DFT results

compound	symmetry	case	theory	remark	result
BaTeS3(001)	No. 62	11.0 Å film	r2SCAN	-	surface formation energy 0.29 J/m²
LiB5O7(OH)2	No. 14	-	r²SCAN shifted to the HSE06 gap	-	photon energy hν at the 1 per micron onset of direct absorption 8.50 eV; calculated absorption onset energy minus bandgap 0.53 eV; photon energy hν at the 10 per micron onset of direct absorption 9.02 eV; direct contribution to the absorption coefficient at 589 nm 0.00 per μm; ideal solar cell efficiency for a 0.5 μm thick absorber with direct absorption only 0.0 %
SrCaPd4Sn2	No. 187	-	r2SCAN	-	partial DOS of Sr 4d states at EF per eV and Sr atom 0.34; partial DOS of Ca 3d states at EF per eV and Ca atom 0.25; partial DOS of Pd 4d states at EF per eV and Pd atom 0.26; partial DOS of Sn 5s states at EF per eV and Sn atom 0.040; partial DOS of Sn 5p states at EF per eV and Sn atom 0.83
RbCdRhF6	No. 74	-	r2SCAN	-	energy above hull (E_hull) 32 meV/atom; E_coh 3.71 eV atom⁻¹; mass density 4.48 g/cm3
Ba3Rh(CN)3	No. 176	-	HSE06+SOC	-	intrinsic electrical conductivity divided by the relaxation time at 600 K 0.00077 ×10¹⁸ per Ω m s; intrinsic electrical conductivity divided by the relaxation time at 900 K 0.028 ×10¹⁸ per Ω m s
Fe2MnSn	No. 107	-	r2SCAN	-	reflectivity at 450 nm 52 %; reflectivity at 550 nm 53 %; reflectivity at 633 nm 57 %; reflectivity at 650 nm 57 %
Cs2TlTaO4	No. 44	-	r2SCAN	-	energy spacing of the two uppermost valence bands 0.49 eV
PbFCl-type barium hydride bromide	-	-	HSE06	-	calculated Eg^dir 4.18 eV
LiGaSSe	No. 24	-	PBEsol	-	direction-averaged hole mass mh (harmonic mean) 0.511 m_e; Hill-averaged shear modulus GH 19.53 GPa; Young's modulus E in the Hill approximation 50.80 GPa; highest zone-center phonon frequency of the computed cell 371.9 cm⁻¹; Hill-averaged Poisson ratio 0.300; polycrystalline longitudinal sound velocity 4.322 km/s
Gd2AuAl6Si4	R-3m	155Gd Mössbauer spectrum	r2SCAN	-	isomer shift δ at the Gd site referred to a source embedded in SmPd3 0.56 mm/s; signed quadrupole coupling constant (QCC) of Gd 0.06 mm/s; Vzz at the Gd nucleus 0.134 ×10²¹ V/m²; ηQ(Gd) 0.00
Hf2Rh2Al	Immm	-	r2SCAN	-	formation energy -0.85 eV atom⁻¹
KCa4(BO3)3	No. 40	N_O center, site 8c at 0.03 0.4 0.29	r²SCAN with HSE06 band edges	-	(+1/0) defect level above the top of the valence band 0.55 eV; (+1/0) defect level below the bottom of the conduction band 5.93 eV; (0/−1) defect level above the top of the valence band 2.53 eV; (0/−1) defect level below the bottom of the conduction band 3.96 eV
TaWMoP3	No. 187	-	r2SCAN	-	unit-cell edge length a 3.256 Å; lattice constant c 19.42 Å
Ba2HfS2Te2	I4/mmm	-	LDA	doubtful: it includes the strain energy of another functional's geometry	formation energy -1.82 eV atom⁻¹
GaAl2(PO4)3	No. 5	-	HSE06	-	calculated VBM–CBM gap 7.21 eV
Y3IrGe3	C2/m	193Ir Mössbauer spectrum	r2SCAN	-	chemical isomer shift of Ir relative to iridium metal 0.39 mm/s